Calculated properties

With r2SCAN meta-GGA, we obtain for Se on O's site in amorphous Al2O3 (mean over sites) (remark: the same calculation in HSE06 failed its lab check; a learned potential made the glass) a transition level above valence band (+2/+1) of 1.00 eV, a transition level above valence band (+1/0) of 0.91 eV, a transition level above valence band (0/-1) of 4.69 eV and a transition level above valence band (+2/0) of 0.96 eV. With PET-MAD-S 1.6 (machine-learned potential), we obtain for Mg2ZnPb3Se3Te3 (Cm) (on the lattice of Mg2ZnCd3Se3Te3) a lowest optical phonon at the zone centre (negative if imaginary) of 32.25 cm⁻¹. Calculations on Ru-99 Mossbauer data on hexagonal La2RuAl3 (P63/mmc, No. 194) with r2SCAN meta-GGA yield an isomer shift against Ru metal (Ru) of -0.30 mm/s, a quadrupole coupling (Ru) of 0.22 mm/s, a field gradient Vzz (Ru) of 2.84 ×10²¹ V/m² and a field gradient's asymmetry (Ru) of 0.00. With r2SCAN+rVV10, we obtain for monoclinic C3H4N6O2 (P21/c, No. 14) an electron density of states mass of 32 m_e, an effective density of conduction states at 300 K of 4.5e+21 per cm³, a distance to the next conduction band of 0.00 eV, a hole mass of 5.7 m_e, a hole density of states mass of 7.9 m_e and an effective density of valence states at 300 K of 5.6e+20 per cm³. With r2SCAN meta-GGA, we obtain for cubic PuRu2 (Fd-3m, No. 227) a field gradient Vzz (Pu) of 0.00 ×10²¹ V/m², a field gradient Vzz (Ru) of -8.22 ×10²¹ V/m², a field gradient's asymmetry (Ru) of 0.00, a quadrupole coupling size (Ru) of 91.4 MHz and a highest NQR line (Ru) of 27.4 MHz. With r2SCAN meta-GGA, we obtain for trigonal CaInGeH (P3m1, No. 156) a calculated smallest direct gap of 1.352 eV. Calculations on trigonal MgZn5O6 (P-3m1, No. 164) (at 6 GPa) with GGA-PBEsol (remark: without LO-TO splitting) yield a highest zone-center phonon of 615 cm⁻¹. Calculations on tetragonal V5MnOs4 (P4/mmm, No. 123) (on the lattice of V5MnFe4) with PBEsol+DMFT yield a largest lasting moment of a d shell in the paramagnet of 0.279 μB, a largest instantaneous moment of a d shell of 1.882 μB and a mass enhancement of the quasiparticles of 1.244. With r2SCAN meta-GGA, we obtain for orthorhombic Sr(OH)2 (Pnma, No. 62) a gap slope with pressure of 97.3 meV/GPa, a calculated gap slope with log volume of -4.17 eV, a calculated least direct gap slope with log volume of -4.50 eV and a hydrostatic bulk modulus of 42.8 GPa. With r2SCAN meta-GGA, we obtain for the (001) face of monoclinic ScAl7N8 (Cm, No. 8) (ScAlN2 termination above Al2N2 and, on the other side, Al2N termination above N) a mean surface energy of 2.02 J/m², a filled surface states above valence top of 0.77 eV, an empty surface states below conduction bottom of 1.57 eV and a mean tensile surface stress averaged over directions of -0.4 N/m. With r2SCAN meta-GGA, we obtain for tetragonal CoIrGaAl (P4mm, No. 99) a quadrupole coupling size (Ga) of 4.30 MHz, a highest NQR line (Ga) of 2.15 MHz, a field gradient Vzz (Al) of 0.20 ×10²¹ V/m², a field gradient's asymmetry (Al) of 0.00, a quadrupole coupling size (Al) of 0.694 MHz and a highest NQR line (Al) of 0.208 MHz. With HISS, we obtain for a sheet of TiMo2S6 (Cm) (1 layer) a calculated band gap of 0.73 eV. With r2SCAN meta-GGA, we obtain for tetragonal La2Pd4Ga3Si (P-4m2, No. 115) a nearest neighbours (Pd–Ga) of 2.51 Å, a nearest neighbours (Pd–Si) of 2.51 Å and a nearest neighbours (La–Ga) of 3.29 Å. Calculations on the V(Mg) defect in β-MgMoO4 (C2/m, No. 12) (site 4g at 0 0.18 0) with HSE06 hybrid DFT (remark: further charges may be stable) yield a transition level above valence band (+3/+2) of 0.62 eV, a transition level below conduction band (+3/+2) of 4.58 eV, a transition level above valence band (+2/0) of 1.17 eV, a transition level below conduction band (+2/0) of 4.02 eV, a transition level above valence band (0/-2) of 1.87 eV and a transition level below conduction band (0/-2) of 3.33 eV. With r2SCAN meta-GGA, we obtain for monoclinic GdCu2O4 (C2/c, No. 15) (at 300 K) a frequency below which heat is carried in 100 nm grains (50%) of 80 cm-1 and a frequency below which heat is carried in 100 nm grains (90%) of 234 cm-1. Calculations on tetragonal NbCrC (P4/nmm, No. 129) with r2SCAN meta-GGA yield a largest atomic moment of 1.96 μB, a magnetisation of 0.00 T, a size of the spin polarisation at Fermi level of 0.00 % and a lead of parallel spins over the best other order of -196 meV per magnetic atom.